Crystal  System  Method  Strain energy [meV/atom]  ⟨σ_∥⟩ (tension positive) [GPa]
zinc-blende ZnSe  (001) plane strained biaxially by +2%, remaining dimensions unchanged  Stillinger-Weber (force field)  8.086  2.822